Computed values

MoVB2 in Amm2, orthorhombic
functional: mBEEF
unit cell volume (Z = 2): 76.52 Å³

2H-silver aluminate
functional: DFT-r2SCAN
unit cell volume: 87.98 Å³
number of atoms in the cell: 8

Pb8Te7Se in Fmm2, orthorhombic
functional: PET-OMAD-S (machine-learned potential)
unit cell volume: 2130 Å³
number of formula units Z: 4

Mn3VP6O24 in R3, rhombohedral
functional: DFT-r2SCAN
unit cell volume (hexagonal axes): 1223 Å³
number of formula units Z: 3
volume per atom: 11.99 Å³